At the r²SCAN+U+rVV10 level, Ag2FeI4 [I-42m] shows a per-atom electron population of the occupied Ag(4d) states of 9.9, a VBM-referenced center of mass of the occupied Ag 4d partial DOS of -2.75 eV, a per-atom electron population of the occupied Fe(3d) states of 6.3, a VBM-referenced center of mass of the occupied Fe 3d partial DOS of -4.31 eV, a per-atom electron population of the occupied I(5p) states of 5.5 and a VBM-referenced center of mass of the occupied I 5p partial DOS of -2.15 eV. At the r2SCAN meta-GGA level, orthorhombic Co₅CaAs₃ [#63] shows a per-atom electron population of the occupied Co(3d) states of 7.9, a centre of gravity of the occupied Co 3d states with respect to the Fermi energy of -1.99 eV, a per-atom electron population of the occupied As(4s) states of 1.6, a centre of gravity of the occupied As 4s states with respect to the Fermi energy of -12.42 eV, a per-atom electron population of the occupied As(4p) states of 3.9 and a centre of gravity of the occupied As 4p states with respect to the Fermi energy of -4.75 eV. According to r2SCAN meta-GGA, monoclinic Ga₄Ag₇Ca₃ [#12] has a per-atom electron population of the occupied Ag(4d) states of 9.8, a centre of gravity of the occupied Ag 4d states with respect to the Fermi energy of -5.15 eV, a per-atom electron population of the occupied Ga(4s) states of 1.5, a centre of gravity of the occupied Ga 4s states with respect to the Fermi energy of -6.33 eV, a per-atom electron population of the occupied Ga(4p) states of 2.8 and a centre of gravity of the occupied Ga 4p states with respect to the Fermi energy of -2.39 eV. According to r2SCAN meta-GGA, cubic AgPtSrBa [#216] has a per-atom electron population of the occupied Ba(5p) states of 6.0, a centre of gravity of the occupied Ba 5p states with respect to the Fermi energy of -13.89 eV, a per-atom electron population of the occupied Pt(5d) states of 9.5, a centre of gravity of the occupied Pt 5d states with respect to the Fermi energy of -2.59 eV, a per-atom electron population of the occupied Ag(4d) states of 9.9 and a centre of gravity of the occupied Ag 4d states with respect to the Fermi energy of -5.19 eV. At the r²SCAN+U level, triclinic V₂CrScO₆ [#1] shows a per-atom electron population of the occupied Sc(3d) states of 1.2, a VBM-referenced center of mass of the occupied Sc 3d partial DOS of -4.66 eV, a per-atom electron population of the occupied Cr(3d) states of 4.1, a VBM-referenced center of mass of the occupied Cr 3d partial DOS of -3.03 eV, a per-atom electron population of the occupied V(3d) states of 3.1 and a VBM-referenced center of mass of the occupied V 3d partial DOS of -2.35 eV. At the r²SCAN+rVV10 level, C11H10O2 [P21] shows a per-atom electron population of the occupied C(2p) states of 2.8, a VBM-referenced center of mass of the occupied C 2p partial DOS of -5.51 eV, a per-atom electron population of the occupied H(1s) states of 0.6, a VBM-referenced center of mass of the occupied H 1s partial DOS of -6.43 eV, a per-atom electron population of the occupied O(2p) states of 4.4 and a VBM-referenced center of mass of the occupied O 2p partial DOS of -5.61 eV. At the r2SCAN meta-GGA level, monoclinic CsAcSe₂O₆ [#15] shows a per-atom electron population of the occupied Se(4p) states of 2.1, a VBM-referenced center of mass of the occupied Se 4p partial DOS of -4.52 eV, a per-atom electron population of the occupied O(2p) states of 4.8 and a VBM-referenced center of mass of the occupied O 2p partial DOS of -2.22 eV. According to r²SCAN+rVV10, Rb3La2AcSe6 [C2/m] has a per-atom electron population of the occupied Rb(4p) states of 6.0, a VBM-referenced center of mass of the occupied Rb 4p partial DOS of -10.00 eV, a per-atom electron population of the occupied La(5d) states of 1.7, a per-atom electron population of the occupied La(4f) states of 0.2, a VBM-referenced center of mass of the occupied La 4f partial DOS of -0.52 eV and a per-atom electron population of the occupied Ac(6d) states of 1.8. According to r2SCAN meta-GGA, tetragonal Zn₄AuNi₂ [#139] has a per-atom electron population of the occupied Ni(3d) states of 9.1, a centre of gravity of the occupied Ni 3d states with respect to the Fermi energy of -1.70 eV, a per-atom electron population of the occupied Au(5d) states of 9.8, a centre of gravity of the occupied Au 5d states with respect to the Fermi energy of -5.84 eV, a per-atom electron population of the occupied Zn(3d) states of 10 and a centre of gravity of the occupied Zn 3d states with respect to the Fermi energy of -7.56 eV. According to r2SCAN meta-GGA, Pd4CuAgAu2 [P4/mmm] has a per-atom electron population of the occupied Pd(4d) states of 9.4, a centre of gravity of the occupied Pd 4d states with respect to the Fermi energy of -2.14 eV, a per-atom electron population of the occupied Cu(3d) states of 9.8, a centre of gravity of the occupied Cu 3d states with respect to the Fermi energy of -1.99 eV, a per-atom electron population of the occupied Ag(4d) states of 9.8 and a centre of gravity of the occupied Ag 4d states with respect to the Fermi energy of -4.30 eV. At the r2SCAN meta-GGA level, monoclinic Sn₃AlPt₂Ca₂ [#8] shows a per-atom electron population of the occupied Sn(5p) states of 3.0 and a centre of gravity of the occupied Sn 5p states with respect to the Fermi energy of -3.37 eV. According to r2SCAN meta-GGA, hexagonal Zn₂Pd₆Si [#189] has a per-atom electron population of the occupied Pd(4d) states of 9.4, a centre of gravity of the occupied Pd 4d states with respect to the Fermi energy of -2.97 eV, a per-atom electron population of the occupied Zn(3d) states of 10, a centre of gravity of the occupied Zn 3d states with respect to the Fermi energy of -7.10 eV, a per-atom electron population of the occupied Si(3p) states of 2.6 and a centre of gravity of the occupied Si 3p states with respect to the Fermi energy of -4.89 eV. At the r2SCAN meta-GGA level, rhombohedral VTa₃Ca₃N₈ [#166] shows a per-atom electron population of the occupied Ta(5d) states of 2.7, a centre of gravity of the occupied Ta 5d states with respect to the Fermi energy of -5.00 eV, a per-atom electron population of the occupied V(3d) states of 3.3, a centre of gravity of the occupied V 3d states with respect to the Fermi energy of -3.13 eV, a per-atom electron population of the occupied N(2p) states of 4.3 and a centre of gravity of the occupied N 2p states with respect to the Fermi energy of -4.09 eV. At the r2SCAN meta-GGA level, monoclinic V₄Nb₂Si₃C₃ [#15] shows a per-atom electron population of the occupied C(2p) states of 3.2 and a centre of gravity of the occupied C 2p states with respect to the Fermi energy of -4.72 eV. At the r2SCAN meta-GGA level, hexagonal AlPd₂La [#194] shows a per-atom electron population of the occupied Al(3p) states of 2.0 and a centre of gravity of the occupied Al 3p states with respect to the Fermi energy of -2.83 eV. According to r2SCAN meta-GGA, cubic IrLuK₂O₆ [#225] has a per-atom electron population of the occupied K(3p) states of 5.9, a centre of gravity of the occupied K 3p states with respect to the Fermi energy of -12.01 eV, a per-atom electron population of the occupied Lu(5d) states of 1.3, a centre of gravity of the occupied Lu 5d states with respect to the Fermi energy of -3.19 eV, a per-atom electron population of the occupied Lu(4f) states of 14 and a centre of gravity of the occupied Lu 4f states with respect to the Fermi energy of -2.56 eV.